With DFT (r2SCAN), we obtain for hexagonal lithium gallium germanide LiGaGe (P63mc) a bulk modulus B of 61 GPa.

With DFT (PBEsol), we obtain for monoclinic Rb2BiSbO4 (C2) a bulk modulus B of 26 GPa.

Calculations on MoW2Ge (Ama2) with PET-OMat-S (machine-learned potential) yield a bulk modulus B of 255 GPa.

Calculations on trigonal YSc3C2Te2 (P3m1) with DFT (r2SCAN) yield a bulk modulus B of 102 GPa.

With r2SCAN+U, we obtain for monoclinic lanthanum samarium chromium oxide La3SmCr4O12 (Pm) a bulk modulus B of 188 GPa.

Calculations on monoclinic Ag3ZrTeI5 (Cm) with r2SCAN+rVV10 yield a bulk modulus B of 18 GPa.

Calculations on tetragonal uranium iron phosphide UFe2P2 (I4/mmm) with DFT (r2SCAN) yield a bulk modulus B of 138 GPa.

Calculations on monoclinic NaMg3(HAsO4)2(AsO4) (C2/c) with DFT (r2SCAN) yield a bulk modulus B of 99 GPa.

Calculations on Ba2PtCu6Ga (R-3m) with DFT (r2SCAN) yield a bulk modulus B of 74 GPa.

With DFT (r2SCAN), we obtain for tetragonal ordered ZnGe0.5Si0.5As2 (I-4) a bulk modulus B of 73 GPa.

With DFT (r2SCAN), we obtain for cubic intermetallic MgCo2Ga (Fm-3m) a bulk modulus B of 100 GPa.

With DFT (r2SCAN), we obtain for rhombohedral YSbO3 (R3m) a bulk modulus B of 71 GPa.

Calculations on rhombohedral lithium thioindate (LiInS2) (R-3m) with DFT (PBEsol) yield a bulk modulus B of 54 GPa.

Calculations on SrScZn2 (P4/mmm) with DFT (r2SCAN) yield a bulk modulus B of 48 GPa.

With r2SCAN+rVV10, we obtain for monoclinic Cu2HgSiTe2Se2 (C2) a bulk modulus B of 62 GPa.

Calculations on trigonal zirconium niobium telluride ZrNb2Te6 (P-31m) with r2SCAN+D4 yield a bulk modulus B of 26 GPa.